Calculated properties

DFT (r2SCAN) predicts that Ag<sub>2</sub>NbHfGe<sub>4</sub> in P4mm, tetragonal has an avg. Bader vol. (Hf) of 14.4 Å³, an avg. Bader vol. (Nb) of 15.4 Å³, an avg. Bader vol. (Ag) of 16.7 Å³ and an avg. Bader vol. (Ge) of 18.7 Å³. DFT (r2SCAN) predicts that Tb(SeO3)Cl in Pnma (at 300 K) has a phonon frequency at 50% of cumulative κ<sub>lat</sub> (grain size 100 nm) of 46 cm⁻¹ and a phonon frequency at 90% of cumulative κ<sub>lat</sub> (grain size 100 nm) of 173 cm⁻¹.